Simulation summary

Zr3Ti3W4Se9S11 (#143); r2SCAN+rVV10; total magnetic moment per formula unit 0.00 μB
Ba2FePbS6 (#123); mBEEF (remark: another spin order may be lower); total magnetic moment per formula unit 4.04 μB
AuInCr4Te8 (#216); r²SCAN (remark: another spin order may be lower); total magnetic moment per formula unit 11.93 μB
Bi2OS2 (#129); r²SCAN; total magnetic moment per formula unit 0.00 μB